formula & symmetry & theory & result \\
\hline
V4MnNiIrSn & P4/nmm, #129 & r2SCAN & E_form -0.3 eV/atom \\
IrAu2Zn8 & Immm, #71 & r2SCAN & average Bader volume of Ir 20.4 Å³; average Bader volume of Au 22.3 Å³; average Bader volume of Zn 12.7 Å³ \\
Sc5Ir6Zn & Immm & r2SCAN & DOS at E_F 0.29 per eV per atom \\
ZnB2GeO6 & R-3 & PBEsol & static dielectric constant κ 11 \\